Compound; Symmetry; Theory; Result
BaMgGe; P4/nmm; PBEsol; "cell volume V 166.7 Å³; number of formula units Z 2"
lithium tantalate; P4/mbm; PBE; "conventional cell volume 116.2 Å³; number of atoms in the cell 10"
Pt2NiGe; Fmmm; r²SCAN; "unit cell volume (32 atoms) 443.8 Å³; volume per atom 13.87 Å³"
scandium(III) telluride; R-3m; LDA; "volume of the conventional unit cell (hexagonal axes) 416.0 Å³; number of atoms in the cell 15; volume per atom 27.73 Å³"
SbGaO2Se; P4mm; MS2; unit cell volume (Z = 1) 81.97 Å³
Pb7SiC4; P3m1; PBEsol; unit cell volume (Z = 1) 283.3 Å³
InAl2BN4; Cm; PBE; cell volume (16 atoms) 169.2 Å³
sodium nitrate; Pmmn; HSE06; "unit cell volume 123.6 Å³; number of atoms in the cell 10; volume per atom 12.36 Å³"
Hf2Nb3Te4; Cm; PET-OMAD-S (machine-learned potential); "volume of the unit cell 397.6 Å³; number of formula units Z 2; volume per atom 22.09 Å³"
YCuS2; P3m1; r²SCAN; "unit cell volume (4 atoms) 81.00 Å³; volume per atom 20.25 Å³"
Li2EuGeS4; I-42m; PBE+D3; volume of the unit cell (16 atoms) 314.4 Å³
SnAl2GeP4; Fmm2; PBEsol; unit cell volume (32 atoms) 662.1 Å³
SrHfP2; R-3m; MS2; "unit cell volume (hexagonal axes) 270.0 Å³; number of formula units Z 3"
CuCrNbO4; C2221; PBE+U; unit cell volume (Z = 8) 895.4 Å³
Na2YAgI6; R3; LDA; unit cell volume (hexagonal axes, 30 atoms) 1060 Å³
La2Y2O4TeSe; Amm2; r²SCAN; "cell volume V (20 atoms) 400.7 Å³; volume per atom 20.04 Å³"
Hf3Se2; I4/mmm; r²SCAN+D3(BJ); cell volume (Z = 2) 210.2 Å³
SbSeS5; P1; r²SCAN+rVV10; "unit cell volume (14 atoms) 396.2 Å³; volume per atom 28.30 Å³"
Cd2FeNbO6; R3; r²SCAN+U; unit-cell volume (hexagonal axes, Z = 3) 352.5 Å³
KTlF4; I41/a; r²SCAN; "cell volume V 377.5 Å³; number of formula units Z 4; volume per atom 15.73 Å³"
MoCr2Ge6; C222; r²SCAN; volume of the conventional unit cell (18 atoms) 254.5 Å³
orthorhombic NaTaO3; Pnma; HSE06; unit cell volume (Z = 4) 235.0 Å³
MgCdTe2; Cm; SOGGA; unit cell volume (16 atoms) 535.7 Å³
Ba2HfSe4; I4/mmm; MACE-MPA-0 (machine-learned potential); "unit cell volume 442.3 Å³; number of atoms in the cell 14"